First-principles data

Q: What does r2SCAN+U give for MnZnSi2O6 (No. 15) (T/K = 300)?
A: The lattice heat conductivity is 5.1 W/m-K, the phonon thermal conductivity of the isotopically pure crystal is 5.1 W/m-K, the lattice thermal conductivity of a polycrystal with 100 nm grains is 3.8 W/m-K, the phonon thermal diffusivity is 2.1 mm²/s, the constant-volume heat capacity is 2.43 MJ/(m³ K) and the anharmonic phonon line width in % of frequency (heat-capacity-weighted average) is 2.3.

Q: What does DFT-r2SCAN give for AgPtRhO4 (Imma) (at 300 K)?
A: The lattice heat conductivity is 6.5 W/m-K, the phonon thermal conductivity of the isotopically pure crystal is 6.5 W/m-K, the lattice thermal conductivity of a polycrystal with 100 nm grains is 4.8 W/m-K, the phonon thermal diffusivity is 2.6 mm²/s, the constant-volume heat capacity is 2.49 MJ/(m³ K) and the anharmonic phonon line width in % of frequency (heat-capacity-weighted average) is 1.1.

Task: estimate the r2SCAN+rVV10 result for GeTe (No. 62) (T/K = 300).
Answer: lattice heat conductivity 3.2 W/m-K, phonon thermal conductivity of the isotopically pure crystal 3.4 W/m-K, lattice thermal conductivity of a polycrystal with 100 nm grains 2.5 W/m-K, phonon thermal diffusivity 2.3 mm²/s, constant-volume heat capacity 1.42 MJ/(m³ K) and anharmonic phonon line width in % of frequency (heat-capacity-weighted average) 1.1
In experiments on GeTe (R3m), the thermal conductivity is 7 W/(m K) (300 K).

Task: estimate the DFT-r2SCAN result for Ca3Al2O6 (I4/mmm) (at 300 K).
Answer: lattice heat conductivity 7.2 W/m-K, phonon thermal conductivity of the isotopically pure crystal 7.2 W/m-K, lattice thermal conductivity of a polycrystal with 100 nm grains 6.0 W/m-K, phonon thermal diffusivity 2.6 mm²/s, constant-volume heat capacity 2.71 MJ/(m³ K) and anharmonic phonon line width in % of frequency (heat-capacity-weighted average) 2.8

Task: estimate the DFT-r2SCAN result for Li2BaSiO4 (P63cm) (at 300 K).
Answer: lattice heat conductivity 1.2 W/m-K, phonon thermal conductivity of the isotopically pure crystal 1.2 W/m-K, lattice thermal conductivity of a polycrystal with 100 nm grains 1.1 W/m-K, phonon thermal diffusivity 0.51 mm²/s, constant-volume heat capacity 2.34 MJ/(m³ K) and anharmonic phonon line width in % of frequency (heat-capacity-weighted average) 4.1

Task: estimate the DFT-r2SCAN result for HgMgS2 (No. 26) (T/K = 300).
Answer: phononic part of the thermal conductivity for heat flow along the crystallographic a axis 2.8 W/m-K, lattice thermal conductivity κ_l in the b direction 0.92 W/m-K and LTC along the c-axis 1.3 W/m-K

Q: What does DFT-r2SCAN give for LaP5 (No. 11) (T/K = 300)?
A: The phononic part of the thermal conductivity for heat flow along the crystallographic a axis is 2.8 W/m-K, the lattice thermal conductivity κ_l in the b direction is 3.4 W/m-K and the LTC along the c-axis is 1.7 W/m-K.

Q: What does DFT-r2SCAN give for VMnMgS4 (No. 44) (T/K = 300) (remark: metallic, and in good metals electrons carry most of the heat; the lattice part leaves out scattering by electrons, so may be too high)?
A: The phononic part of the thermal conductivity for heat flow along the crystallographic a axis is 5.2 W/m-K, the lattice thermal conductivity κ_l in the b direction is 4.8 W/m-K and the LTC along the c-axis is 5.3 W/m-K.

Q: What does DFT-r2SCAN give for Sr3BaSi2 (No. 26) (T/K = 300)?
A: The phononic part of the thermal conductivity for heat flow along the crystallographic a axis is 1.1 W/m-K, the lattice thermal conductivity κ_l in the b direction is 1.1 W/m-K and the LTC along the c-axis is 1.0 W/m-K.

Q: What does DFT-r2SCAN give for Ho3Cu3Sb4 (I-43d) (at 300 K)?
A: The lattice heat conductivity is 2.1 W/m-K, the phonon thermal conductivity of the isotopically pure crystal is 2.1 W/m-K, the lattice thermal conductivity of a polycrystal with 100 nm grains is 1.4 W/m-K, the phonon thermal diffusivity is 1.1 mm²/s, the constant-volume heat capacity is 1.86 MJ/(m³ K) and the anharmonic phonon line width in % of frequency (heat-capacity-weighted average) is 1.3.

Task: estimate the DFT-r2SCAN result for CuSb3(PO4)6 (R3) (at 300 K).
Answer: phononic part of the thermal conductivity for heat flow along the crystallographic a axis 1.9 W/m-K, lattice thermal conductivity κ_l in the b direction 1.9 W/m-K and LTC along the c-axis 1.7 W/m-K

Q: What does r2SCAN+U give for ilmenite-type TiMnO3 (T/K = 300)?
A: The lattice heat conductivity is 8.3 W/m-K, the phonon thermal conductivity of the isotopically pure crystal is 8.4 W/m-K, the lattice thermal conductivity of a polycrystal with 100 nm grains is 5.3 W/m-K, the phonon thermal diffusivity is 2.9 mm²/s, the constant-volume heat capacity is 2.92 MJ/(m³ K) and the anharmonic phonon line width in % of frequency (heat-capacity-weighted average) is 2.5.

Task: estimate the DFT-r2SCAN result for Zn2Si2As3P (No. 5) (T/K = 600).
Answer: phononic part of the thermal conductivity for heat flow along the crystallographic a axis 9.0 W/m-K, lattice thermal conductivity κ_l in the b direction 9.3 W/m-K and LTC along the c-axis 9.5 W/m-K

Q: What does r2SCAN+U give for CoBO3 (R-3c) (at 600 K)?
A: The phononic part of the thermal conductivity for heat flow along the crystallographic a axis is 30 W/m-K, the lattice thermal conductivity κ_l in the b direction is 30 W/m-K and the LTC along the c-axis is 28 W/m-K.

Task: estimate the r2SCAN+rVV10 result for Ba2HBr2F (No. 115) (T/K = 600).
Answer: phononic part of the thermal conductivity for heat flow along the crystallographic a axis 1.6 W/m-K, lattice thermal conductivity κ_l in the b direction 1.6 W/m-K and LTC along the c-axis 1.1 W/m-K

Q: What does DFT-r2SCAN give for TbOCl (No. 129) (T/K = 600)?
A: The lattice heat conductivity is 2.8 W/m-K, the phonon thermal conductivity of the isotopically pure crystal is 2.8 W/m-K, the lattice thermal conductivity of a polycrystal with 100 nm grains is 2.5 W/m-K, the phonon thermal diffusivity is 1.2 mm²/s, the constant-volume heat capacity is 2.34 MJ/(m³ K) and the anharmonic phonon line width in % of frequency (heat-capacity-weighted average) is 5.0.

Q: What does r2SCAN+rVV10 give for CuSr2O2I2 (No. 139) (T/K = 600)?
A: The phononic part of the thermal conductivity for heat flow along the crystallographic a axis is 2.3 W/m-K, the lattice thermal conductivity κ_l in the b direction is 2.3 W/m-K and the LTC along the c-axis is 0.38 W/m-K.

Q: What does r2SCAN+U give for spinel Ni2GeO4 (T/K = 600)?
A: The lattice heat conductivity is 16 W/m-K, the phonon thermal conductivity of the isotopically pure crystal is 17 W/m-K, the lattice thermal conductivity of a polycrystal with 100 nm grains is 9.3 W/m-K, the phonon thermal diffusivity is 4.3 mm²/s, the constant-volume heat capacity is 3.81 MJ/(m³ K) and the anharmonic phonon line width in % of frequency (heat-capacity-weighted average) is 2.2.

Q: What does DFT-r2SCAN give for half-Heusler NbRuSb (F-43m) (at 300 K)?
A: The lattice heat conductivity is 23 W/m-K, the phonon thermal conductivity of the isotopically pure crystal is 24 W/m-K, the lattice thermal conductivity of a polycrystal with 100 nm grains is 13 W/m-K, the phonon thermal diffusivity is 12 mm²/s, the constant-volume heat capacity is 1.99 MJ/(m³ K) and the anharmonic phonon line width in % of frequency (heat-capacity-weighted average) is 0.34.

Q: What does DFT-r2SCAN give for BiScO4 (P2/c) (at 600 K)?
A: The lattice heat conductivity is 5.3 W/m-K, the phonon thermal conductivity of the isotopically pure crystal is 5.3 W/m-K, the lattice thermal conductivity of a polycrystal with 100 nm grains is 3.8 W/m-K, the phonon thermal diffusivity is 1.7 mm²/s, the constant-volume heat capacity is 3.06 MJ/(m³ K) and the anharmonic phonon line width in % of frequency (heat-capacity-weighted average) is 2.9.

Task: estimate the DFT-r2SCAN result for MnFeGe (P-3m1) (at 300 K) (remark: metallic, and in good metals electrons carry most of the heat; the lattice part leaves out scattering by electrons, so may be too high).
Answer: lattice heat conductivity 3.7 W/m-K, phonon thermal conductivity of the isotopically pure crystal 3.7 W/m-K, lattice thermal conductivity of a polycrystal with 100 nm grains 3.1 W/m-K, phonon thermal diffusivity 1.3 mm²/s, constant-volume heat capacity 2.94 MJ/(m³ K) and anharmonic phonon line width in % of frequency (heat-capacity-weighted average) 3.6

Task: estimate the DFT-r2SCAN result for ULa6O12 (No. 148) (T/K = 600).
Answer: lattice heat conductivity 2.4 W/m-K, phonon thermal conductivity of the isotopically pure crystal 2.4 W/m-K, lattice thermal conductivity of a polycrystal with 100 nm grains 2.0 W/m-K, phonon thermal diffusivity 1.0 mm²/s, constant-volume heat capacity 2.37 MJ/(m³ K) and anharmonic phonon line width in % of frequency (heat-capacity-weighted average) 5.2

Q: What does DFT-r2SCAN give for Ga2BiS4 (No. 126) (T/K = 600)?
A: The phononic part of the thermal conductivity for heat flow along the crystallographic a axis is 1.6 W/m-K, the lattice thermal conductivity κ_l in the b direction is 1.6 W/m-K and the LTC along the c-axis is 3.5 W/m-K.

Task: estimate the DFT-r2SCAN result for D019 GaMn3 (No. 194) (T/K = 600) (remark: metallic, and in good metals electrons carry most of the heat; the lattice part leaves out scattering by electrons, so may be too high).
Answer: lattice heat conductivity 5.8 W/m-K, phonon thermal conductivity of the isotopically pure crystal 5.8 W/m-K, lattice thermal conductivity of a polycrystal with 100 nm grains 5.2 W/m-K, phonon thermal diffusivity 2.1 mm²/s, constant-volume heat capacity 2.81 MJ/(m³ K) and anharmonic phonon line width in % of frequency (heat-capacity-weighted average) 1.7

Q: What does r2SCAN+rVV10 give for ZnSiSb2 (No. 122) (T/K = 600)?
A: The lattice heat conductivity is 9.2 W/m-K, the phonon thermal conductivity of the isotopically pure crystal is 9.3 W/m-K, the lattice thermal conductivity of a polycrystal with 100 nm grains is 4.0 W/m-K, the phonon thermal diffusivity is 6.1 mm²/s, the constant-volume heat capacity is 1.50 MJ/(m³ K) and the anharmonic phonon line width in % of frequency (heat-capacity-weighted average) is 1.5.

Q: What does DFT-r2SCAN give for Pd3K2S4 (No. 70) (T/K = 300)?
A: The lattice heat conductivity is 1.4 W/m-K, the phonon thermal conductivity of the isotopically pure crystal is 1.4 W/m-K, the lattice thermal conductivity of a polycrystal with 100 nm grains is 1.2 W/m-K, the phonon thermal diffusivity is 0.83 mm²/s, the constant-volume heat capacity is 1.63 MJ/(m³ K) and the anharmonic phonon line width in % of frequency (heat-capacity-weighted average) is 3.4.

Task: estimate the DFT-r2SCAN result for NbCa2O3N (No. 36) (T/K = 600).
Answer: phononic part of the thermal conductivity for heat flow along the crystallographic a axis 3.6 W/m-K, lattice thermal conductivity κ_l in the b direction 3.9 W/m-K and LTC along the c-axis 4.7 W/m-K

Q: What does r2SCAN+rVV10 give for CdBiO2Cl (No. 11) (T/K = 300)?
A: The phononic part of the thermal conductivity for heat flow along the crystallographic a axis is 1.2 W/m-K, the lattice thermal conductivity κ_l in the b direction is 3.8 W/m-K and the LTC along the c-axis is 2.6 W/m-K.

Task: estimate the DFT-r2SCAN result for rhombohedral Ca3SiO5 (R3m) (at 300 K).
Answer: phononic part of the thermal conductivity for heat flow along the crystallographic a axis 2.9 W/m-K, lattice thermal conductivity κ_l in the b direction 2.9 W/m-K and LTC along the c-axis 2.6 W/m-K

Q: What does r2SCAN+U give for MnCs2F5 (No. 123) (T/K = 300)?
A: The lattice heat conductivity is 1.1 W/m-K, the phonon thermal conductivity of the isotopically pure crystal is 1.1 W/m-K, the lattice thermal conductivity of a polycrystal with 100 nm grains is 0.91 W/m-K, the phonon thermal diffusivity is 0.63 mm²/s, the constant-volume heat capacity is 1.69 MJ/(m³ K) and the anharmonic phonon line width in % of frequency (heat-capacity-weighted average) is 7.1.

Q: What does r2SCAN+U give for La2CoInO6 (P21/c) (at 300 K)?
A: The phononic part of the thermal conductivity for heat flow along the crystallographic a axis is 4.5 W/m-K, the lattice thermal conductivity κ_l in the b direction is 3.9 W/m-K and the LTC along the c-axis is 4.6 W/m-K.

Task: estimate the DFT-r2SCAN result for Na3BiO4 (P2/c) (at 300 K).
Answer: phononic part of the thermal conductivity for heat flow along the crystallographic a axis 2.9 W/m-K, lattice thermal conductivity κ_l in the b direction 2.4 W/m-K and LTC along the c-axis 3.4 W/m-K